- Fe4Te3Se in C2, #5: r2SCAN+rVV10 magnetic moment per atom 0.0 Bohr magnetons per atom
- defect chalcopyrite ZnGa2S4, antisite Zn on the Ga sublattice, Wyckoff 2b, (x, y, z) = (0, 0, 0.5): r2SCAN with HSE06 band edges (remark: further charges may be stable) number of unpaired electrons (q = 0) 1, number of unpaired electrons (q = -1) 0.00